Computed values

HSE06 run on Ga2SiS (I-42d), neutral S vacancy finished: change in net spin moment caused by a single vacancy = 0.00 μB